| Compound | Space group | Functional | Remark | Result |
|---|---|---|---|---|
| BaCoO2 | P3121, trigonal | r2SCAN | other calculations of this phase find no net moment | total magnetic moment 3.0 μB/formula unit |
| HfNaS2 | P63/mmc, hexagonal | r2SCAN | - | net moment per formula unit 0.00 μB |
| Co7Ga16Sc | C2/m, monoclinic | r2SCAN | - | net magnetic moment 0.00 μB per formula unit |
| niobium indium carbide | R-3m, rhombohedral | PBEsol | - | magnetic moment 0.00 μB per formula unit |
| AsBa4Mg3O | I4/mcm, tetragonal | r2SCAN+rVV10 | - | total magnetic moment 0.00 μB/formula unit |
| Ag3V4O12 | P2/c | r2SCAN | the magnetic order is undecided | total spin moment 1.00 μB per formula unit |
| Cu3NiO4 | P4/mmm | r2SCAN+U | - | total magnetic moment per formula unit 0.00 μB |
| As2Hf7Sb4Ti5 | Amm2, orthorhombic | r2SCAN | - | total spin moment 1.99 μB/formula unit |
| C2Hf3N | Immm, orthorhombic | PBEsol | - | net magnetic moment 0.00 μB per formula unit |
| BaBiO2Cl | Cmcm | r2SCAN+rVV10 | - | total magnetic moment 0.00 μB per formula unit |
| Li2N5Ta3 | C2/m, monoclinic | r2SCAN | - | total magnetic moment 0.00 μB/formula unit |
| FeO4Pt | Imm2, orthorhombic | GAM | - | total spin moment per formula unit 0.00 μB |
| Cr4FeNiS8 | P2/m, monoclinic | r2SCAN | - | total magnetic moment 0.00 μB per formula unit |
| Mn2NiSi3 | P212121, orthorhombic | r2SCAN | - | total magnetic moment 0.00 μB/formula unit |
| O6Sr2TaZn | I4/m, tetragonal | r2SCAN+rVV10 | - | magnetic moment 1.0 μB/formula unit |
| AlAu2Mn3 | Fd-3m, cubic | PBE | another spin order may be lower | net magnetic moment 11.75 μB per formula unit |